Q: What does r2SCAN+rVV10 shifted to the HSE06 gap give for C11H14N4O2 (space group #1)?
A: The refractive index at 589 nm in a direction 23° from the a axis is 1.66, the 589 nm refractive index for polarization 38° off the c-axis is 1.69 and the refractive index at 589 nm in a direction 11° from the b axis is 1.70.

Task: estimate the r2SCAN with HSE06 band edges result for the point defect Al_Sn in K2Sn(NH2)6 (space group #148) (assuming phase equilibrium with the bulk decomposition products).
Answer: formation energy (E_F = E_g/2) 1.85 eV

Task: estimate the DFT-PBEsol result for CsNaGe2F6 (space group #6).
Answer: wavenumber of the lowest-lying optical phonon at the Brillouin zone centre (negative if imaginary) 37.50 1/cm, mean electronic dielectric constant ε_∞ 2.142 and mean long-wavelength refractive index 1.464

Q: What does DFT (r2SCAN) give for SrRhPdSn2 (space group #129)?
A: The absorption cross section per particle volume (C_abs/V) for a small sphere immersed in water, 400 to 700 nm is 29 μm²/μm³ and the absorption cross section per particle volume (C_abs/V) for a small sphere immersed in water, 700 to 1350 nm is 4.9 μm²/μm³.